First-principles data

[r2SCAN+rVV10] aluminate sodalite Ca₄Al₆WO₁₆ (I4̄3m, #217): cell volume V = 813.8 Å³, number of atoms in the cell = 54
[DFT (r2SCAN)] Cs4Pb4I9Br3 (Pm): cell volume V (20 atoms) = 895.2 Å³, volume per atom = 44.76 Å³
[MACE-MPA-0 (machine-learned potential)] tetragonal Cd₂SSe (P4̄m2, #115): cell volume V = 112.8 Å³, number of formula units Z = 1
[r2SCAN0] monoclinic RbB₂F₇ (Cm, #8): cell volume V (20 atoms) = 318.2 Å³
[DFT-PBEsol] cubic hafnium telluride (HfTe₂) (Fd3̄m, #227): cell volume V = 1420 Å³, number of formula units Z = 16, volume per atom = 29.59 Å³
[HSE12s] Nb2Ge (P4/nmm): cell volume V = 101.6 Å³, number of formula units Z = 2, volume per atom = 16.94 Å³
[DFT (r2SCAN)] Cs2HfF6 (P-3m1): cell volume V = 175.8 Å³, number of formula units Z = 1
[r2SCAN+U] monoclinic calcium vanadium oxide (Ca₂V₂O₇) (P2₁/c, #14): cell volume V = 648.6 Å³, number of formula units Z = 4